Simulation summary

BiO3Y (No. 148); DFT (r2SCAN); lowest optical phonon at the zone centre (negative if imaginary): 107.3 cm⁻¹; mean lattice thermal conductivity at 300 K: 3.237 W/(m K); lattice thermal conductivity across the c axis at 300 K: 3.324 W/(m K); lattice thermal conductivity along the c axis at 300 K: 3.062 W/(m K); mean lattice thermal conductivity at 300 K with a single isotope of each element: 3.237 W/(m K)
O12Ru3Sr4(10-17) surface (No. 148); DFT (r2SCAN); work function: 5.22 eV
Ba2RhZn4 (No. 139); DFT (r2SCAN); colour CIELAB (L*): 67; colour CIELAB (a*): -1; colour CIELAB (b*): 0.00; colour CIELAB (C*): 1
AlAsSZn (No. 160), substitutional C on the As site, under the most favorable growth conditions for the defect; r²SCAN with HSE06 band edges; formation energy with Fermi level at valence band top (charge 0): 2.14 eV; formation energy with Fermi level at valence band top (charge -1): 2.22 eV
In2Te6Zr3 (No. 12); r²SCAN+rVV10; colour CIELAB (L*): 66; colour CIELAB (a*): 3; colour CIELAB (b*): 1; colour CIELAB (C*): 3
AuS2Sc (No. 15); DFT (r2SCAN); nearest neighbours (Au–S): 2.31 Å; nearest neighbours (Sc–S): 2.57 Å
C7H7ClCuNO2 (No. 14); r²SCAN+rVV10; energy above hull: 188 meV/atom; cohesive energy: 4.88 eV/atom; density: 2.09 g/cm³
BaIn5PdPt (No. 44); DFT (r2SCAN); electrons per atom (filled shells, In 5s): 1.2; band centre from the Fermi level (filled shells, In 5s): -5.59 eV; electrons per atom (filled shells, In 5p): 2.1; band centre from the Fermi level (filled shells, In 5p): -3.13 eV